Computed values

When CuSi₂N₃ (Cmc2₁, No. 36) is calculated with r2SCAN, the magnetic moment per formula unit is 0.00 μB. We ran r2SCAN+U on V₇(PO₄)₆ (P-1, No. 2) and found that its magnetic moment per formula unit is 0.00 μB. When CaMnSb2 (P4/nmm) is calculated with PBEsol+SOC (remark: not the ground state), the magnetic moment per formula unit is 3.11 μB. We ran r2SCAN on filled skutterudite SrRu₄Sb₁₂ and found that its magnetic moment per formula unit is 0.00 μB. When MgPt₂Sn₃ (P4₂/mcm, No. 132) is calculated with r2SCAN, the magnetic moment per formula unit is 0.00 μB. When BiRh₃S₆ (P2₁2₁2₁, No. 19) is calculated with r2SCAN+rVV10, the magnetic moment per formula unit is 0.00 μB. When TaTiO₄ (P2₁/c, No. 14) is calculated with vdW-DF-cx (remark: other calculations of this phase find no net moment), the magnetic moment per formula unit is 0.95 μB. When lead iodide (Pnma, No. 62) is calculated with r2SCAN+rVV10, the magnetic moment per formula unit is 0.00 μB. When BaW₂O₆ (Cmcm, No. 63) is calculated with HSE06, the magnetic moment per formula unit is 0.88 μB. We ran r2SCAN on Nb₂GaN (P6₃/mmc, No. 194) and found that its magnetic moment per formula unit is 0.00 μB. When Rb₂CuAgC₄ (P-3m1, No. 164) is calculated with HSE06, the magnetic moment per formula unit is 0.00 μB. We ran r2SCAN+rVV10 on Eu₄Sb₂O (I4/mmm, No. 139) and found that its magnetic moment per formula unit is 28.0 μB.